Simulation summary

* SrPt4As6 (space group R-3): HSE net magnetic moment μ 0.00 Bohr magnetons per atom
* BiCuIrO6 (space group Pc): r2SCAN+U 6s orbital population per Bi atom (occupied states) 1.2, centre of gravity of the occupied Bi 6s states with respect to the top of the valence band -9.28 eV, 6p orbital population per Bi atom (occupied states) 1.1, centre of gravity of the occupied Bi 6p states with respect to the top of the valence band -5.03 eV, 3d orbital population per Cu atom (occupied states) 9.1, centre of gravity of the occupied Cu 3d states with respect to the top of the valence band -3.82 eV
* amorphous Si69P16B15 oxide: r2SCAN+rVV10 (remark: a learned potential made the glass; the cells have voids) density ρ 2.19 g/cm³
* Cu2PtRuO5 (space group P2/m): r²SCAN atomic volume 11.3 Å³/atom
* InAlSb2 (space group I-42d), interstitial Sb, in the growth that favours it most: r2SCAN+rVV10 with HSE06 band edges (remark: further charges may be stable) E_f(q = +3, E_F = E_VBM) 2.25 eV, E_f(q = +2, E_F = E_VBM) 2.43 eV, E_f(q = +1, E_F = E_VBM) 2.58 eV, E_f(q = 0, E_F = E_VBM) 2.95 eV, E_f(q = -1, E_F = E_VBM) 3.78 eV, E_f(q = -2, E_F = E_VBM) 5.44 eV
* Fe3IrAl4 (space group Pmmm): r²SCAN stiffness coefficient c44 21.7 GPa, stiffness coefficient c55 116 GPa, stiffness coefficient c66 119 GPa
* CaTi2WO8 (space group C2/m): HSE theoretical minimum direct band gap 3.64 eV, theoretical E_gap with SO coupling 3.41 eV, theoretical min. direct gap (incl. SOC) 3.63 eV
* Ni3Pd5 (space group P4/mmm): r2SCAN + spin-orbit coupling magnetic polarization J (spin only) 0.49 T
* Ti2NiAu (space group P4mm): GGA-PBEsol atomic volume 14.8 Å³/atom
* Ca2ZrVO6 (space group P21/c): r2SCAN+U (remark: without LO-TO splitting) highest Γ-point phonon frequency 790 cm^-1
* Y2Pd4AlSn (space group P-3m1): r²SCAN unscreened Drude ħω_p 5.10 eV, minimum unscreened ħω_p over polarizations 3.50 eV, energy of the lowest plasmon mode 12.89 eV, plasmonic figure of merit −ε′/ε″ at 633 nm 0.98, solar absorptivity of the opaque material 38 %, luminous transmittance of a 10 nm thick film 56 %
* MnUO4 (space group Imma), at 600 K: r2SCAN+U lattice thermal conductivity 3.5 W/m·K, κ_L (isotopically pure) 3.5 W/m·K, κ_ph with boundary scattering for 100 nm grains 3.1 W/m·K, phonon thermal diffusivity 1.2 mm²/s, ρc_v 3.00 MJ/(m³ K), heat-capacity-weighted anharmonic phonon linewidth as a percentage of frequency 6.3
* rhombohedral CuFeO2, start: r²SCAN: spin-polarised G0W0 from r2SCAN (with PBEsol+U's spin-orbit coupling added) energy separation between spin-up and spin-down conduction band minima from single-shot GW on r2SCAN with SOC 0.00 eV, energy of the lowest unoccupied d level above the conduction band minimum (G0W0 on r2SCAN, with SOC) 0.00 eV
* Mg2YPd3 (space group P4/mmm): r2SCAN+SOC E_form -0.75 eV atom⁻¹
* orthorhombic RbO (011) deposited on rhombohedral Al2O3 (01-12), lattice match 2: r2SCAN+rVV10 with HSE06 band edges valence band offset ΔE_v (positive if lower in the substrate) 4.86 eV, conduction band offset ΔE_c (positive if lower in the substrate) 0.166 eV
* Sr3Al2P4 (space group C2/c): DD-r2SCANH theoretical largest spacing between adjacent energy levels near the Fermi level 2.262 eV, theoretical highest occupied to lowest unoccupied eigenvalue gap 2.262 eV